First-principles data

| formula | symmetry | method | result |
|---|---|---|---|
| Lu3Ir2Ge3 | No. 63 | r2SCAN meta-GGA | cell volume V 609.0 Å³; number of formula units Z 4 |
| Mg4CuGa | I422 | PET-OMat-S (machine-learned potential) | cell volume (Z = 2) 230.8 Å³ |
| Zn2Ge2As3P | No. 5 | r2SCAN meta-GGA | unit cell volume 349.3 Å³; number of atoms in the cell 16 |
| Cu3Cd2Zn | No. 194 | r2SCAN meta-GGA | volume of the unit cell 175.3 Å³; number of atoms in the cell 12; volume per atom 14.61 Å³ |
| Pb3Nb2TiO9 | No. 164 | GAM | unit-cell volume 202.8 Å³; number of formula units Z 1 |
| KLuO2 | P63/mmc | HSE06 hybrid DFT | volume of the unit cell 123.0 Å³; number of atoms in the cell 8 |
| Rb2MgSiO4 | No. 82 | r2SCAN meta-GGA | unit-cell volume 252.8 Å³; number of atoms in the cell 16 |
| SrLa8Ir4 | No. 12 | r2SCAN meta-GGA | unit cell volume 933.4 Å³; number of atoms in the cell 26 |
| Ta3Ge2Sn | No. 156 | GGA-PBEsol | conventional cell volume (Z = 2) 246.7 Å³ |
| Ti3Ta6MoW2 | No. 71 | EAM (force field) | volume of the unit cell 413.6 Å³; number of formula units Z 2 |
| Fe2CoNi | No. 123 | PET-OMat-S (machine-learned potential) | unit cell volume (4 atoms) 41.52 Å³ |
| α-VIr | - | r²SCAN+SOC | volume of the conventional unit cell (8 atoms) 108.5 Å³; volume per atom 13.57 Å³ |
| Ba2ZrTiO6 | Fm-3m | GGA-PBEsol | unit cell volume (40 atoms) 544.6 Å³; volume per atom 13.61 Å³ |
| Mo2N | I41/amd | r²SCAN+D4 | conventional cell volume 142.4 Å³; number of formula units Z 4 |
| Zn2PbAs | Pm | revPBE | unit cell volume (4 atoms) 90.49 Å³ |
| Cr2UO6 | No. 162 | r2SCAN meta-GGA | cell volume 99.81 Å³; number of atoms in the cell 9 |
| Ag5Cd4 | No. 139 | GGA-PBEsol | unit cell volume (18 atoms) 323.7 Å³ |
| MgRhBi | No. 63 | r²SCAN+rVV10 | volume of the conventional unit cell 231.8 Å³; number of atoms in the cell 12 |
| Pt4Ni4Ge3Sn5 | Pm | MACE-MPA-0 (machine-learned potential) | unit-cell volume 287.6 Å³; number of formula units Z 1; volume per atom 17.97 Å³ |
| CsFeMoF6 | No. 74 | r²SCAN+U | conventional cell volume 621.7 Å³; number of atoms in the cell 36 |
| Rh3Li2 | No. 166 | optPBE-vdW | unit cell volume (hexagonal axes) 218.0 Å³; number of formula units Z 3 |
| CsAcSSe | No. 160 | HSE06 hybrid DFT | cell volume (hexagonal axes) 444.3 Å³; number of atoms in the cell 12 |
| KN3 | P4/mmm | GGA-PBEsol | volume of the conventional unit cell (4 atoms) 68.17 Å³; volume per atom 17.04 Å³ |
| Ge2C | No. 119 | GFN1-xTB (tight binding) | cell volume V 193.6 Å³; number of formula units Z 4 |